Compound; Symmetry; Method; Result
H8TiN2F6; P-3m1; HSE06+D3; unit cell volume (17 atoms) 142.1 Å³
CPVW; R3m; PET-OMAD-S (machine-learned potential); unit cell volume (hexagonal axes, 12 atoms) 142.3 Å³
MgLuCu2; P4/mmm; GGA-PBEsol; "unit cell volume 67.96 Å³; number of atoms in the cell 4; volume per atom 16.99 Å³"
filled skutterudite Fe4P12Sm; -; r²SCAN; unit cell volume (34 atoms) 469.9 Å³
Lu2BiO4I; P4/nmm; GGA-PBE; "unit cell volume (Z = 2) 288.6 Å³; volume per atom 18.04 Å³"
Al6ErFe6; Immm; r²SCAN; "unit cell volume 364.3 Å³; number of formula units Z 2"
Ge3In6La7Rh5; P-6; r²SCAN; "unit cell volume 508.2 Å³; number of atoms in the cell 21"
C28H28Br2N2O12; P-1; r2SCAN+rVV10; unit cell volume (72 atoms) 697.0 Å³
C6F15P; R-3; r2SCAN+rVV10; "unit cell volume (hexagonal axes, 132 atoms) 1581 Å³; volume per atom 11.98 Å³"
In2BN3; P63mc; GGA-PBE; "unit cell volume 152.4 Å³; number of atoms in the cell 12"
Tl3Mn2Br3Cl4; Immm; r2SCAN+U+rVV10; "unit cell volume 684.5 Å³; number of formula units Z 2"
AlIn2Sb3; C222; GGA-PBEsol; unit cell volume (Z = 4) 785.4 Å³